1. Zn2Mg3O5 in I4/mmm: rigid-ion Morse (force field) unit cell volume 186.8 Å³, number of formula units Z 2, volume per atom 9.338 Å³
2. ZnCaSi in P6_3/mmc: PBEsol+U unit cell volume 122.3 Å³, number of atoms in the cell 6